Calculated properties

* TiNiIn [P-62m]: r2SCAN local magnetic moment on Ti 0.34 μB
* C₁₆H₆AuCuF₁₀N₂ [P1]: r2SCAN+rVV10 shifted to the HSE06 gap zero-frequency electronic refractive index 1.79, electronic contribution to the dielectric constant 3.21, index of refraction n for 589 nm light 1.85, birefringence Δn at long wavelengths 0.358, 589 nm birefringence 0.377, νd 19
* TiCl₂ [Pc]: r2SCAN+U+rVV10 E above hull 114 meV/atom, mass density 3.03 g/cm³ [observed: TiCl2 (P-3m1): density = 3.13 g/cm³ (298 K)]
* Cd₅HgSTe₅ [P3m1]: PBEsol ΔEf -0.35 eV atom⁻¹
* Cu₃ZnS₃Cl [R3m]: r2SCAN incompressibility 71 GPa
* AuInF₆ [P4₁2₁2]: HSE06 calculated energy band gap 4.65 eV
* BaSrPtO₃ [C2/m]: MACE-MPA-0 (machine-learned potential) ΔEf -2.11 eV atom⁻¹
* BaGa₂Cl₈ [P2/c]: r2SCAN+rVV10 Vzz(Ba) 4.69 ×10²¹ V/m², η of the EFG at Ba 0.87, unsigned quadrupole coupling constant (QCC) of Ba 26.8 MHz, highest Ba NQR frequency 15.0 MHz, Vzz(Ga) -1.35 ×10²¹ V/m², η of the EFG at Ga 1